DFT results

Q: What does r2SCAN+rVV10 give for a SiTe2(10-10)/PbSe(111) junction, lattice match 3?
A: The shortest nearest-neighbor distance across the interface is 3.22 angstrom and the dipole-induced potential shift at the interface is 0.427 eV.

Q: What does r2SCAN+rVV10 give for Sc4HfSb5 (Immm, no. 71)?
A: The ⟨q_Bader⟩(Sc) is 1.57 e, the ⟨q_Bader⟩(Hf) is 1.60 e and the ⟨q_Bader⟩(Sb) is -1.57 e.

Q: What does Boltzmann equation in PET-MAD, on a structure that the potential relaxed and DFT didn't give for HfO2 (I4_1/amd, no. 141) (temperature: 300, grain: 20)?
A: The mean phonon thermal conductivity κph at 300 K and 20 nm grain size from the Boltzmann transport equation with a machine-learned interatomic potential is 6.19 W/(m K).

Q: What does DFT (r2SCAN) give for MgPtZn2 (I4/mmm, no. 139)?
A: The bare Drude plasma energy is 6.71 eV, the smallest principal Drude plasma energy ħω_p is 5.40 eV, the lowest volume plasmon energy Ep is 15.31 eV, the solar-weighted absorptance of an optically thick sample is 38 %, the visible light transmittance of a 10 nm film is 20 % and the hyperbolic bandwidth is 0.00 eV.

Task: estimate the r2SCAN with HSE06 band edges result for a Zn vacancy defect (Vac_Zn) in CaZn3O4 (Cm, no. 8) (site 2a at 0.24 0 0.89) (remark: further charges may be stable).
Answer: unpaired-electron count n_unp at a net charge of +3 1, unpaired-electron count n_unp at a net charge of +2 0.00, unpaired-electron count n_unp at a net charge of 0 0.00, unpaired-electron count n_unp at a net charge of -1 1 and unpaired-electron count n_unp at a net charge of -2 0.00

Q: What does HSE06+BSE give for SnO2 (Fd-3m, no. 227) (-3.6% uniaxial strain along [110])?
A: The n(589 nm) with excitonic effects is 1.921.
In experiments on unstrained SnO2 (tetragonal, P42/mnm), the refractive index is 1.997 (293 K).

Q: What does DFT (r2SCAN) give for Ta5VPt2 (P-4m2)?
A: The size of the spin moment per vanadium atom with spin-orbit interaction included is 1.11 μB and the total spin magnetic moment with spin-orbit coupling is 1.02 μB per formula unit.

Task: estimate the r2SCAN+rVV10 result for LaYS3 (Pnma, no. 62) (at 600 K).
Answer: phonon frequency at 50% of cumulative κ_lat (grain size 100 nm) 54 1/cm and phonon frequency at 90% of cumulative κ_lat (grain size 100 nm) 189 1/cm

Task: estimate the r2SCAN+rVV10 result for Y4AgBiS8 (R3m, no. 160).
Answer: V/N 26 Å³/atom

Q: What does hybrid DFT (HSE06) give for a Ge vacancy defect (Vac_Ge) in ZnBeGe2N4 (I-4, no. 82) (site 2d at 0 0.5 0.75) (remark: further charges may be stable)?
A: The (0/2−) defect level above the top of the valence band is 2.51 eV, the (0/2−) defect level below the bottom of the conduction band is 1.32 eV, the (2−/3−) defect level above the top of the valence band is 2.57 eV, the (2−/3−) defect level below the bottom of the conduction band is 1.26 eV, the (3−/4−) defect level above the top of the valence band is 3.22 eV and the (3−/4−) defect level below the bottom of the conduction band is 0.60 eV.

Task: estimate the r2SCAN+rVV10 result for the Mössbauer hyperfine parameters of 119Sn in In2SnAs3 (Imm2, no. 44).
Answer: Sn IS vs. CaSnO3 or SnO2 2.23 mm/s, nuclear quadrupole splitting of Sn 0.42 mm/s, EFG tensor eigenvalue Vzz for Sn -5.04 ×10²¹ V/m² and Sn-site field-gradient asymmetry parameter 0.02

Q: What does r2SCAN+U shifted to the HSE06 gap give for La4NiCo3O12 (P-1, no. 2)?
A: The RI at 589 nm (close to the ab-plane normal) is 3.03, the refractive index for 589 nm light polarised at an angle of 11° to the a-axis is 3.69 and the refractive index at 589 nm in a direction 12° from the b axis is 3.74.

Q: What does hybrid DFT (HSE06) give for a (010) film of Nb3MoRu2 (about 13 Å thick ({110} on the underlying cubic axes), with Ni for the outermost Ru)?
A: The calculated band gap is 0.0 eV.

Task: estimate the DFT (r2SCAN) result for NaMgP (P4/nmm, no. 129).
Answer: effective hole mass parallel to the ab plane 0.98 m₀ and mh* along c 2.6 m₀

Task: estimate the hybrid DFT (HSE06) result for EuSnF7 (P2_1, no. 4).
Answer: electronic part of the relative permittivity (εel) 2.13, refractive index (RI) 1.46, Δn 0.012, reflectance R (hν < Eg) 0.035 and electronic polarizability 9.15 Å³ per formula unit

Task: estimate the DFT (r2SCAN) result for MnPd5As (P4/mmm, no. 123).
Answer: shear modulus 61.7 GPa, Young's modulus E 164 GPa, Poisson coefficient 0.33, density ρ 10.1 g/cm^3, bulk modulus (K) 160 GPa and universal elastic anisotropy (AU) 0.26

Task: estimate the r2SCAN+rVV10 result for CuCd2GaTe4 (I-4, no. 82).
Answer: enthalpy of formation -0.4 eV per atom

Q: What does r2SCAN+U give for GdTiO3 (Pnma)?
A: The phonon free energy Fph(50 K) is 60 meV atom⁻¹, the phonon free energy Fph(100 K) is 59 meV atom⁻¹, the phonon free energy Fph(200 K) is 49 meV atom⁻¹, the phonon free energy Fph(298 K) is 32 meV atom⁻¹, the phonon free energy Fph(600 K) is -58 meV atom⁻¹ and the phonon free energy Fph(1000 K) is -233 meV atom⁻¹.

Q: What does PBE0 give for Mg on In's site next to interstitial F in bixbyite In2O3 (Ia-3) (remark: Mg_In–F_i can rearrange into a lower defect)?
A: The (−/2−) defect level above the top of the valence band is 2.08 eV.

Q: What does r2SCAN+rVV10 give for (H3O)NO3 (R3c, no. 161)?
A: The bulk modulus B is 18 GPa.

Q: What does r2SCAN+U give for Mg2FeTeO6 (P1, no. 1)?
A: The elastic modulus c11 is 271 GPa, the elastic modulus c12 is 121 GPa, the elastic modulus c13 is 99.6 GPa, the elastic modulus c22 is 255 GPa, the elastic modulus c23 is 92.6 GPa and the elastic modulus c33 is 244 GPa.

Q: What does PET-OMAD-S (machine-learned potential) give for In2Ga2PAs3 (P3m1, no. 156) (+3.6% uniaxial strain along [0001]) (remark: without LO-TO splitting)?
A: The highest Γ-point phonon frequency is 297 1/cm.

Q: What does r2SCAN+rVV10 give for C12H19NOZn (P-1, no. 2)?
A: The minimum H–C interatomic distance is 1.08 angstrom, the minimum N–C interatomic distance is 1.35 angstrom, the minimum C–O interatomic distance is 1.41 angstrom and the minimum Zn–C interatomic distance is 1.97 angstrom.

Task: estimate the DFT (r2SCAN) result for Ti2Rh3Pd3 (Pmmm, no. 47).
Answer: real part of the dielectric function at 633 nm 5.1 and imaginary part of the dielectric constant at a wavelength of 633 nm 44